Computed values

We ran GGA-PBEsol on HfYSb (space group #129) and found that its conventional cell volume (Z = 2) is 145.3 Å³.
We ran r²SCAN on Pt2TiMgAs2 (space group #122) and found that its conventional cell volume (Z = 4) is 434.4 Å³.